Simulation summary

Compound, Space group, Method, me* (lightest direction) [mₑ], "Maximum electron effective mass m*e,max over all directions [mₑ]", Density-of-states mass of conduction electrons [mₑ], Nc at 300 K [cm^-3], Effective mass of holes [mₑ], Effective mass of holes mh along the lowest-mass direction [mₑ]
Cu₂CdSnTe₂Se₂, Fmm2, HSE06 + spin-orbit coupling, 0.12, 0.13, 0.11, 9.5e+17, 0.36, 0.18